Compound; Symmetry; Method; Result
ZnPtF6; P-31c; SevenNet-0 (machine-learned potential); "unit cell volume (16 atoms) 206.5 Å³; volume per atom 12.91 Å³"
YIn3N4; Pm-3m; r²SCAN; unit cell volume (Z = 1) 105.6 Å³
Mn2Fe4CdPb; R-3m; MACE-MPA-0 (machine-learned potential); unit cell volume (hexagonal axes, Z = 3) 346.9 Å³
Ag2CdSiO4; Pc; r²SCAN; volume of the unit cell (16 atoms) 225.9 Å³
LaRu3Zn2; P6/mmm; r²SCAN; unit cell volume (6 atoms) 104.5 Å³
hexagonal cesium magnesium trichloride; P6_3/mmc; PET-OMAD-S (machine-learned potential); volume of the unit cell (Z = 2) 276.1 Å³
Gd3Pd6Sb5; Pmmn; r²SCAN; unit cell volume (Z = 2) 593.0 Å³
In3Ga2AlSb6; P-4m2; r²SCAN; unit cell volume (12 atoms) 384.1 Å³
NbW4PtAl2; Pm; mBEEF; "cell volume V (8 atoms) 122.0 Å³; volume per atom 15.25 Å³"
Ba2PdAg3Sb4; P-4m2; r2SCAN+rVV10; "unit cell volume (Z = 1) 261.5 Å³; volume per atom 26.15 Å³"
Heusler HfPd2Al; Fm-3m; LAK; unit cell volume (16 atoms) 270.8 Å³
AlCu; P2_1/m; GGA-PBEsol; "cell volume 53.21 Å³; number of formula units Z 2"
copper zinc silicon selenide (Cu2ZnSiSe4); Pmm2; r2SCAN+rVV10; conventional cell volume (Z = 1) 168.0 Å³
Nb2Ir3Pt3; Fmmm; GGA-PBEsol; "cell volume 479.7 Å³; number of formula units Z 4"
Ba3Ag2N; C2/c; r²SCAN; "unit cell volume 818.6 Å³; number of atoms in the cell 24"
In5AlAs2Sb4; P3m1; vdW-DF-cx; volume of the unit cell (12 atoms) 381.5 Å³